Compound; Space group; System; Functional; Result
InSb (110) (F-43m)/NaH (100) (Fm-3m) interface; -; -; r²SCAN+rVV10; "interfacial work of separation 0.336 J/m2; shortest interfacial contact distance 1.92 Å; interfacial dipole shift 1.68 eV"
Rb2ScPaS4; P2/m; -; r²SCAN+rVV10; "shortest Sc–S bond length 2.65 Å; shortest Pa–S bond length 2.75 Å; shortest Rb–S bond length 3.22 Å"
Hf2Al4C5; R-3m; -; r2SCAN; "imaginary part of the interband dielectric function at 0.5 eV 8.6; imaginary part of the interband dielectric function at 0.75 eV 3.2; imaginary part of the interband dielectric function at 1 eV 4.0; imaginary part of the interband dielectric function at 1.25 eV 6.4; imaginary part of the interband dielectric function at 1.5 eV 9.5; imaginary part of the interband dielectric function at 2 eV 13"
K2NiF4-type Ca2SiO4; I4/mmm; +4.5% shear strain between [001] and [100]; r2SCAN; lowest zone-center optical phonon frequency (negative if imaginary) 200.4 cm⁻¹